Computed values

When MgZnAlO2(BO3) (Pmc21) is calculated with TASK, the calculated difference between the minimum direct gap and the fundamental gap with the TASK functional is 0.16 eV. We ran TASK on stannite Cu2CdSnS4 (I-42m) and found that its calculated difference between the minimum direct gap and the fundamental gap with the TASK functional is 0.00 eV. We ran TASK on SnO (Cmce) and found that its calculated difference between the minimum direct gap and the fundamental gap with the TASK functional is 0.45 eV. We ran TASK on RaZnCl₂F₂ (Cmc2₁, orthorhombic) and found that its calculated difference between the minimum direct gap and the fundamental gap with the TASK functional is 0.07 eV. When MgCd2S3 (Cmc21) is calculated with TASK, the calculated difference between the minimum direct gap and the fundamental gap with the TASK functional is 0.00 eV.